Computed values

NaBaN in P4/nmm was studied in rev-vdW-DF2, where its cell volume V equals 114.4 Å³ and its number of formula units Z equals 2.
Within MACE-MPA-0 (machine-learned potential), alpha-CsPbI$_3$ is found to have a cell volume of 263.4 Å³, a number of formula units Z of 1 and a volume per atom of 52.67 Å³.
Within r2SCAN, B$_5$Al$_2$As$_3$Sb$_4$ in R3m is found to have a unit-cell volume (hexagonal axes) of 795.1 Å³ and a number of formula units Z of 3.
Within PBEsol, Pb$_3$Cd$_2$SeTe$_4$ in R$\bar{3}$m is found to have a unit cell volume (hexagonal axes) of 891.2 Å³ and a number of formula units Z of 3.
Within r2SCAN, AcPb3 in R-3m is found to have a conventional cell volume (hexagonal axes, 36 atoms) of 1167 Å³.
RuCuP in F$\bar{4}$3m was studied in r2SCAN, where its volume of the conventional unit cell (Z = 4) equals 160.9 Å³.
MgIn8Sn2 in C2/m was studied in r2SCAN, where its unit cell volume (22 atoms) equals 626.6 Å³.
Within r2SCAN+rVV10, Sr$_4$Ru$_2$CoNiSi$_4$ in P1 is found to have a cell volume (Z = 2) of 568.3 Å³ and a volume per atom of 23.68 Å³.